Calculated properties

compound & space group & system & method & remark & result \\
\hline
PtPb3SeTe3 & R3m & - & SevenNet-l3i5 (machine-learned potential) & doubtful: it relaxed to a cell whose proportions differ from the given one's by over 8% & volume per atom 29.7 A^3/atom \\
CaCuP & P63/mmc & samarium replacing calcium, defect formation energy minimized over growth conditions & r²SCAN with HSE06 band edges & - & midgap formation energy 0.77 eV \\